DFT results

| Compound | Symmetry | Case | Method | Remark | Result |
|---|---|---|---|---|---|
| MgB2C2 | Cmce | carbon self-interstitial (C_i) | r²SCAN with HSE06 band edges | further charges may be stable | ZPL (e⁻ capture at q = 0) 1.15 eV; Franck–Condon relaxation energy on electron trapping by the 0 charge state 0.21 eV; mean phonon energy ħω for electron capture at q = 0 99 meV; lower limit of the Huang-Rhys parameter for electron capture at q = 0 2.1; classical CC-diagram barrier to nonradiative electron trapping by a defect of charge 0 1.04 eV; luminescence band maximum for radiative capture of an electron by the defect with charge 0 0.94 eV |
| SrMgP3O2N5 | P21/c | manganese incorporated on the magnesium sublattice (Mn_Mg) | r²SCAN with HSE06 band edges | - | ZPL (e⁻ capture at q = +1) 4.16 eV; Franck–Condon relaxation energy on electron trapping by the +1 charge state 1.08 eV; mean phonon energy ħω for electron capture at q = +1 84 meV; lower limit of the Huang-Rhys parameter for electron capture at q = +1 12.8; classical CC-diagram barrier to nonradiative electron trapping by a defect of charge +1 2.21 eV; luminescence band maximum for radiative capture of an electron by the defect with charge +1 3.08 eV |
| M-type HoTaO4 | - | holmium-on-tantalum antisite (Ho_Ta) | r²SCAN with HSE06 band edges | further charges may be stable | ZPL (e⁻ capture at q = -1) 4.13 eV; Franck–Condon relaxation energy on electron trapping by the -1 charge state 1.11 eV; mean phonon energy ħω for electron capture at q = -1 47 meV; lower limit of the Huang-Rhys parameter for electron capture at q = -1 23.8; classical CC-diagram barrier to nonradiative electron trapping by a defect of charge -1 2.05 eV; luminescence band maximum for radiative capture of an electron by the defect with charge -1 3.02 eV |
| ErBi2O4Cl | P4/mmm | chromium incorporated on the erbium sublattice (Cr_Er) | r²SCAN with HSE06 band edges | - | ZPL (e⁻ capture at q = +1) 1.30 eV; Franck–Condon relaxation energy on electron trapping by the +1 charge state 1.32 eV; mean phonon energy ħω for electron capture at q = +1 44 meV; classical CC-diagram barrier to nonradiative electron trapping by a defect of charge +1 0.00 eV |
| zinc-blende InP | - | cerium incorporated on the indium sublattice (Ce_In) | r²SCAN+rVV10 with HSE06 band edges | - | ZPL (e⁻ capture at q = +1) 1.16 eV; Franck–Condon relaxation energy on electron trapping by the +1 charge state 0.14 eV; mean phonon energy ħω for electron capture at q = +1 34 meV; classical CC-diagram barrier to nonradiative electron trapping by a defect of charge +1 1.79 eV; luminescence band maximum for radiative capture of an electron by the defect with charge +1 1.02 eV; photoluminescence linewidth at 300 K for recombination of a conduction-band electron with the defect in charge state +1 0.22 eV |
| Fr3Lu(PO4)2 | P-3m1 | chlorine incorporated on the oxygen sublattice (Cl_O), 2d site at (1/3, 2/3, 0.87) | r²SCAN with HSE06 band edges | - | zero-phonon line for hole capture in charge state 0 3.72 eV; relaxation energy for hole capture in charge state 0 2.65 eV; ⟨ħω⟩ (h⁺ capture, initial q = 0) 44 meV; lower bound on the electron–phonon coupling strength (Huang–Rhys S) for hole capture at defect charge 0 60.9; classical activation barrier to radiationless hole capture at a centre of charge 0 0.11 eV; PL band maximum ħω_max for radiative capture of a VBM hole in charge state 0 1.07 eV |
| CsAgO | I4/mmm | Ag vacancy | r²SCAN+rVV10 with HSE06 band edges | - | ZPL (e⁻ capture at q = 0) 1.58 eV; Franck–Condon relaxation energy on electron trapping by the 0 charge state 0.39 eV; mean phonon energy ħω for electron capture at q = 0 35 meV; lower limit of the Huang-Rhys parameter for electron capture at q = 0 11.2; classical CC-diagram barrier to nonradiative electron trapping by a defect of charge 0 0.90 eV; luminescence band maximum for radiative capture of an electron by the defect with charge 0 1.19 eV |
| ordered Hf0.25Zr0.75O2 | P1 | hafnium self-interstitial (Hf_i) | r²SCAN with HSE06 band edges | further charges may be stable | zero-phonon line for hole capture in charge state +2 3.59 eV; PL band maximum ħω_max for radiative capture of a VBM hole in charge state +2 2.90 eV; emission FWHM at 300 K for hole capture in charge state +2 0.60 eV |
| orthorhombic inverse perovskite Sr3SiO | - | vacancy on the oxygen sublattice (V_O) | r²SCAN+rVV10 with HSE06 band edges | further charges may be stable | zero-phonon line for hole capture in charge state 0 0.47 eV; relaxation energy for hole capture in charge state 0 0.27 eV; ⟨ħω⟩ (h⁺ capture, initial q = 0) 25 meV; lower bound on the electron–phonon coupling strength (Huang–Rhys S) for hole capture at defect charge 0 10.6; classical activation barrier to radiationless hole capture at a centre of charge 0 0.04 eV |
| Lu3AlO6 | Cmc21 | vacancy on the oxygen sublattice (V_O), site 8b, x/a = 0.16, y/b = 0.02, z/c = 0.27 | r²SCAN with HSE06 band edges | further charges may be stable | zero-phonon line for hole capture in charge state +1 3.30 eV; relaxation energy for hole capture in charge state +1 1.17 eV; ⟨ħω⟩ (h⁺ capture, initial q = +1) 46 meV; lower bound on the electron–phonon coupling strength (Huang–Rhys S) for hole capture at defect charge +1 25.5; classical activation barrier to radiationless hole capture at a centre of charge +1 0.98 eV; PL band maximum ħω_max for radiative capture of a VBM hole in charge state +1 2.14 eV |
| ZnGa2GeN4 | I-42m | carbon incorporated on the nitrogen sublattice (C_N) | r²SCAN with HSE06 band edges | - | ZPL (e⁻ capture at q = 0) 1.65 eV; Franck–Condon relaxation energy on electron trapping by the 0 charge state 0.51 eV; mean phonon energy ħω for electron capture at q = 0 62 meV; lower limit of the Huang-Rhys parameter for electron capture at q = 0 8.3; classical CC-diagram barrier to nonradiative electron trapping by a defect of charge 0 0.63 eV; luminescence band maximum for radiative capture of an electron by the defect with charge 0 1.14 eV |
| Ca3WO6 | R-3 | niobium incorporated on the tungsten sublattice (Nb_W), site 3b, x/a = 0, y/b = 0, z/c = 0.5 | r²SCAN with HSE06 band edges | - | ZPL (e⁻ capture at q = 0) 3.39 eV; Franck–Condon relaxation energy on electron trapping by the 0 charge state 1.35 eV; mean phonon energy ħω for electron capture at q = 0 54 meV; lower limit of the Huang-Rhys parameter for electron capture at q = 0 25.1; classical CC-diagram barrier to nonradiative electron trapping by a defect of charge 0 0.78 eV; luminescence band maximum for radiative capture of an electron by the defect with charge 0 2.04 eV |
| stibioclaudetite (SbAsO3) | - | oxygen self-interstitial (O_i) | r²SCAN+rVV10 with HSE06 band edges | - | ZPL (e⁻ capture at q = +1) 3.94 eV; Franck–Condon relaxation energy on electron trapping by the +1 charge state 1.10 eV; mean phonon energy ħω for electron capture at q = +1 63 meV; classical CC-diagram barrier to nonradiative electron trapping by a defect of charge +1 1.81 eV; luminescence band maximum for radiative capture of an electron by the defect with charge +1 2.83 eV; photoluminescence linewidth at 300 K for recombination of a conduction-band electron with the defect in charge state +1 0.68 eV |
| Mg3V2O8 | R-3m | nitrogen incorporated on the oxygen sublattice (N_O), 18h position, fractional coordinates 0.15, 0.85, 0.58 | r²SCAN with HSE06 band edges | - | ZPL (e⁻ capture at q = 0) 2.31 eV; Franck–Condon relaxation energy on electron trapping by the 0 charge state 0.84 eV; mean phonon energy ħω for electron capture at q = 0 83 meV; lower limit of the Huang-Rhys parameter for electron capture at q = 0 10.1; classical CC-diagram barrier to nonradiative electron trapping by a defect of charge 0 0.64 eV; luminescence band maximum for radiative capture of an electron by the defect with charge 0 1.47 eV |
| Rb2AgAs3Se6 | P21/c | Sr on Ag's site | r²SCAN+rVV10 with HSE06 band edges | further charges may be stable | zero-phonon line for hole capture in charge state -1 1.32 eV; relaxation energy for hole capture in charge state -1 0.67 eV; ⟨ħω⟩ (h⁺ capture, initial q = -1) 9 meV; lower bound on the electron–phonon coupling strength (Huang–Rhys S) for hole capture at defect charge -1 74.1; classical activation barrier to radiationless hole capture at a centre of charge -1 0.16 eV; PL band maximum ħω_max for radiative capture of a VBM hole in charge state -1 0.65 eV |
| BaBi2B4O10 | P21/c | Sn on Bi's site, site 4e at 0.27 0.65 0.63 | r²SCAN with HSE06 band edges | - | zero-phonon line for hole capture in charge state -1 2.38 eV; relaxation energy for hole capture in charge state -1 1.15 eV; ⟨ħω⟩ (h⁺ capture, initial q = -1) 61 meV; lower bound on the electron–phonon coupling strength (Huang–Rhys S) for hole capture at defect charge -1 18.9; classical activation barrier to radiationless hole capture at a centre of charge -1 0.33 eV; PL band maximum ħω_max for radiative capture of a VBM hole in charge state -1 1.23 eV |
| YAP (YAlO3) | - | vacancy on the aluminum sublattice (V_Al) | r²SCAN with HSE06 band edges | - | ZPL (e⁻ capture at q = -2) 5.52 eV; mean phonon energy ħω for electron capture at q = -2 60 meV; luminescence band maximum for radiative capture of an electron by the defect with charge -2 4.41 eV |
| W2O3(PO4)2 | Pnma | Cl on O's site, site 4c at 0.49 0.25 0.11 | r²SCAN with HSE06 band edges | further charges may be stable | zero-phonon line for hole capture in charge state 0 3.14 eV; relaxation energy for hole capture in charge state 0 0.65 eV; ⟨ħω⟩ (h⁺ capture, initial q = 0) 105 meV; lower bound on the electron–phonon coupling strength (Huang–Rhys S) for hole capture at defect charge 0 6.2; classical activation barrier to radiationless hole capture at a centre of charge 0 2.40 eV; PL band maximum ħω_max for radiative capture of a VBM hole in charge state 0 2.49 eV |
| monoclinic ZrO2 | P21/c | tantalum interstitial (Ta_i) | HSE06 hybrid DFT | further charges may be stable | ZPL (e⁻ capture at q = +5) 3.02 eV; Franck–Condon relaxation energy on electron trapping by the +5 charge state 1.01 eV; mean phonon energy ħω for electron capture at q = +5 73 meV; lower limit of the Huang-Rhys parameter for electron capture at q = +5 13.8; classical CC-diagram barrier to nonradiative electron trapping by a defect of charge +5 1.00 eV; luminescence band maximum for radiative capture of an electron by the defect with charge +5 2.01 eV |
| GaVO4 | Cmcm | silicon incorporated on the gallium sublattice (Si_Ga) | r²SCAN with HSE06 band edges | further charges may be stable | zero-phonon line for hole capture in charge state 0 3.84 eV; ⟨ħω⟩ (h⁺ capture, initial q = 0) 97 meV; PL band maximum ħω_max for radiative capture of a VBM hole in charge state 0 3.23 eV |
| RbSmMo2O8 | Pbcn | hydrogen interstitial (H_i) | r²SCAN with HSE06 band edges | - | zero-phonon line for hole capture in charge state 0 3.85 eV; relaxation energy for hole capture in charge state 0 1.17 eV; ⟨ħω⟩ (h⁺ capture, initial q = 0) 76 meV; classical activation barrier to radiationless hole capture at a centre of charge 0 1.54 eV; PL band maximum ħω_max for radiative capture of a VBM hole in charge state 0 2.68 eV; emission FWHM at 300 K for hole capture in charge state 0 0.74 eV |
| wurtzite-kesterite Ag2ZnSiS4 | - | vacancy on the zinc sublattice (V_Zn) | r²SCAN with HSE06 band edges | further charges may be stable | ZPL (e⁻ capture at q = 0) 2.01 eV; Franck–Condon relaxation energy on electron trapping by the 0 charge state 2.22 eV; mean phonon energy ħω for electron capture at q = 0 30 meV; classical CC-diagram barrier to nonradiative electron trapping by a defect of charge 0 0.00 eV |
| InNbO4 | P2/c | ytterbium incorporated on the indium sublattice (Yb_In) | r²SCAN with HSE06 band edges | - | zero-phonon line for hole capture in charge state -1 3.87 eV; relaxation energy for hole capture in charge state -1 0.43 eV; ⟨ħω⟩ (h⁺ capture, initial q = -1) 83 meV; lower bound on the electron–phonon coupling strength (Huang–Rhys S) for hole capture at defect charge -1 5.2; classical activation barrier to radiationless hole capture at a centre of charge -1 6.80 eV; PL band maximum ħω_max for radiative capture of a VBM hole in charge state -1 3.44 eV |
| Ag2CdSnSe3S | Cm | vacancy on the sulfur sublattice (V_S) | r²SCAN+rVV10 with HSE06 band edges | further charges may be stable | zero-phonon line for hole capture in charge state +1 0.50 eV; relaxation energy for hole capture in charge state +1 0.17 eV; ⟨ħω⟩ (h⁺ capture, initial q = +1) 14 meV; lower bound on the electron–phonon coupling strength (Huang–Rhys S) for hole capture at defect charge +1 12.2; classical activation barrier to radiationless hole capture at a centre of charge +1 0.16 eV; PL band maximum ħω_max for radiative capture of a VBM hole in charge state +1 0.33 eV |
| CaAlTaO5 | C2/c | magnesium incorporated on the aluminum sublattice (Mg_Al) | r²SCAN with HSE06 band edges | - | ZPL (e⁻ capture at q = 0) 4.33 eV; Franck–Condon relaxation energy on electron trapping by the 0 charge state 1.61 eV; mean phonon energy ħω for electron capture at q = 0 52 meV; lower limit of the Huang-Rhys parameter for electron capture at q = 0 30.6; classical CC-diagram barrier to nonradiative electron trapping by a defect of charge 0 1.15 eV; luminescence band maximum for radiative capture of an electron by the defect with charge 0 2.72 eV |
| RbGaCr2O8 | C2/m | oxygen self-interstitial (O_i) | r²SCAN with HSE06 band edges | further charges may be stable | ZPL (e⁻ capture at q = +1) 2.05 eV; Franck–Condon relaxation energy on electron trapping by the +1 charge state 1.08 eV; luminescence band maximum for radiative capture of an electron by the defect with charge +1 0.97 eV; photoluminescence linewidth at 300 K for recombination of a conduction-band electron with the defect in charge state +1 0.72 eV |
| α-NaFeO2-type KBiS2 | - | sulfur self-interstitial (S_i) | r²SCAN+rVV10 with HSE06 band edges | further charges may be stable | ZPL (e⁻ capture at q = +2) 1.34 eV; Franck–Condon relaxation energy on electron trapping by the +2 charge state 1.52 eV |
| Ac3Si2S8I | C2/c | vacancy on the iodine sublattice (V_I) | r²SCAN+rVV10 with HSE06 band edges | - | zero-phonon line for hole capture in charge state -1 2.50 eV; relaxation energy for hole capture in charge state -1 1.45 eV; PL band maximum ħω_max for radiative capture of a VBM hole in charge state -1 1.04 eV; emission FWHM at 300 K for hole capture in charge state -1 0.66 eV |
| ZrRhSb | F-43m | O on Sb's site | r²SCAN with HSE06 band edges | further charges may be stable | ZPL (e⁻ capture at q = 0) 0.82 eV; Franck–Condon relaxation energy on electron trapping by the 0 charge state 0.06 eV; luminescence band maximum for radiative capture of an electron by the defect with charge 0 0.76 eV; photoluminescence linewidth at 300 K for recombination of a conduction-band electron with the defect in charge state 0 0.13 eV |
| alpha-quartz SiO2 | P3221 | Sb on Si's site | HSE06 hybrid DFT | - | zero-phonon line for hole capture in charge state -1 4.13 eV; relaxation energy for hole capture in charge state -1 1.57 eV; ⟨ħω⟩ (h⁺ capture, initial q = -1) 68 meV; classical activation barrier to radiationless hole capture at a centre of charge -1 1.04 eV; PL band maximum ħω_max for radiative capture of a VBM hole in charge state -1 2.56 eV; emission FWHM at 300 K for hole capture in charge state -1 0.83 eV |
| 3C-SiC | F-43m | Sc on Si's site | HSE06 hybrid DFT | further charges may be stable | ZPL (e⁻ capture at q = 0) 1.64 eV; Franck–Condon relaxation energy on electron trapping by the 0 charge state 0.51 eV; mean phonon energy ħω for electron capture at q = 0 77 meV; lower limit of the Huang-Rhys parameter for electron capture at q = 0 6.7; classical CC-diagram barrier to nonradiative electron trapping by a defect of charge 0 0.62 eV; luminescence band maximum for radiative capture of an electron by the defect with charge 0 1.13 eV |
| Mg2CdS3 | Fdd2 | cadmium-on-sulfur antisite (Cd_S), site 16b, x/a = 0.0, y/b = 0.25, z/c = 0.37 | r²SCAN with HSE06 band edges | further charges may be stable | zero-phonon line for hole capture in charge state +1 2.30 eV; relaxation energy for hole capture in charge state +1 0.75 eV; ⟨ħω⟩ (h⁺ capture, initial q = +1) 25 meV; lower bound on the electron–phonon coupling strength (Huang–Rhys S) for hole capture at defect charge +1 30.6; classical activation barrier to radiationless hole capture at a centre of charge +1 0.81 eV; PL band maximum ħω_max for radiative capture of a VBM hole in charge state +1 1.55 eV |